Computed values

According to WC, TaMoCN (P-3m1) has a V/N of 10.6 Å³ per atom.
According to rVV10, ZrS2 (zirconium sulfide) (C2/m) has a V/N of 23.3 Å³ per atom.
According to r2SCAN, HfTaNi6 intermetallic (P-6m2) has a V/N of 12.3 Å³ per atom.
According to PBEsol, PbZrSe3 (lead zirconium selenide) (Amm2) has a V/N of 28.9 Å³ per atom.
According to PBEsol+D3(BJ), Ba3Cd3SbAs2H3 (R3) has a V/N of 21.9 Å³ per atom.
According to r2SCAN+SOC, VGe2 (vanadium germanide) (I4/mmm) has a V/N of 14.5 Å³ per atom.
At the r2SCAN level, Sr3Ir4Zn4 intermetallic (I-43m) shows a V/N of 21.3 Å³ per atom.
At the MACE-MPA-0+D3(BJ) (machine-learned potential) level, MgZrN2 (R-3m) (+1% biaxial strain in the (0001) plane) shows a V/N of 11.5 Å³ per atom.